MgTe6O13 (space group R-3); r2SCAN; vibrational entropy (50 K) 44 J/(mol K); vibrational entropy (100 K) 132 J/(mol K); vibrational entropy (200 K) 308 J/(mol K); vibrational entropy (298 K) 450 J/(mol K); vibrational entropy (600 K) 754 J/(mol K); vibrational entropy (1000 K) 996 J/(mol K)
Sc2GeTe4 (space group C2/m); r2SCAN+rVV10; vibrational entropy (50 K) 47.6 J/(mol K); vibrational entropy (100 K) 123.9 J/(mol K); vibrational entropy (200 K) 228.2 J/(mol K); vibrational entropy (298 K) 294.7 J/(mol K); vibrational entropy (600 K) 414.4 J/(mol K); vibrational entropy (1000 K) 503.3 J/(mol K)
Rb4Ca3H10 (space group I4/mmm); r2SCAN; vibrational entropy (50 K) 61 J/(mol K); vibrational entropy (100 K) 148 J/(mol K); vibrational entropy (200 K) 280 J/(mol K); vibrational entropy (298 K) 384 J/(mol K); vibrational entropy (600 K) 615 J/(mol K); vibrational entropy (1000 K) 813 J/(mol K)
LiSiBO4 (space group I-4); r2SCAN; vibrational entropy (50 K) 1.4 J/(mol K); vibrational entropy (100 K) 11.2 J/(mol K); vibrational entropy (200 K) 42.0 J/(mol K); vibrational entropy (298 K) 74.9 J/(mol K); vibrational entropy (600 K) 161.0 J/(mol K); vibrational entropy (1000 K) 240.1 J/(mol K)